Simulation summary

Ca3LaRhO6 (calcium lanthanum rhodium oxide) (space group R-3c, #167), free holes; HSE06 + SOC; maximum PF/τ at room temperature: 14 ×10¹⁰ W/(m K² s); maximum PF/τ at 600 K: 19 ×10¹⁰ W/(m K² s); maximum PF/τ at 900 K: 21 ×10¹⁰ W/(m K² s)
Au4Ni4PdAgSr2 (space group C2, #5); GGA-PBEsol; atomic volume: 17.7 Å³ per atom